Simulation summary

PET-OMat-S (machine-learned potential) gives NbTaMo2 intermetallic (Fm-3m) a conventional cell volume of 270.4 Å³, a number of formula units Z of 4 and a volume per atom of 16.90 Å³.
MACE-MPA-0 (machine-learned potential) predicts that ZrGeO4 (R-3m) has a unit cell volume (hexagonal axes, 18 atoms) of 187.3 Å³ and a volume per atom of 10.41 Å³.
GGA-PBEsol gives VW2Pd12 intermetallic (I4/m) a unit cell volume (30 atoms) of 433.1 Å³.
rev-vdW-DF2 predicts that MoGeSi (I4mm) has a unit cell volume (Z = 2) of 87.73 Å³.
r2SCAN+rVV10 gives InAsSe3 (P3m1) a volume of the unit cell of 122.2 Å³, a number of formula units Z of 1 and a volume per atom of 24.43 Å³.
r2SCAN+rVV10 gives C9H13ClN2O2 (P-1) a unit cell volume of 502.2 Å³ and a number of atoms in the cell of 54.
r²SCAN predicts that Ni3AgCu2Sn2 intermetallic (R3m) has a unit-cell volume (hexagonal axes) of 335.4 Å³ and a number of atoms in the cell of 24.
r²SCAN gives TaPd2 intermetallic (C2/m) a volume of the conventional unit cell of 93.24 Å³ and a number of atoms in the cell of 6.
AM05 gives B2 ScAg (Pm-3m) a volume of the unit cell of 38.84 Å³ and a number of atoms in the cell of 2.
GGA-PBE gives the manganese ruthenium silicide MnRu4Si3 (P4/mmm) a volume of the conventional unit cell of 102.1 Å³ and a number of atoms in the cell of 8.
MS0 predicts that MgLaNi2As2 (P-3m1) has a cell volume (6 atoms) of 101.9 Å³ and a volume per atom of 16.98 Å³.
PET-MAD-S 1.6+D3(BJ) (machine-learned potential) gives PbGeSi4N8 (F-43m) a conventional cell volume (Z = 4) of 527.9 Å³ and a volume per atom of 9.427 Å³.
HSE gives Au2Ag2Sn intermetallic (C2/c) a volume of the unit cell of 373.4 Å³ and a number of formula units Z of 4.
PET-OMAD-S (machine-learned potential) predicts that the molybdenum zirconium nitride MoZrN2 (P-6m2) has a unit cell volume of 42.70 Å³ and a number of formula units Z of 1.
r2SCAN-L gives cubic titanium tetrabromide a conventional cell volume (Z = 8) of 1468 Å³.
r2SCAN+rVV10 gives Hg4ZnTeSe4 (I-4m2) a unit cell volume of 572.8 Å³, a number of formula units Z of 2 and a volume per atom of 28.64 Å³.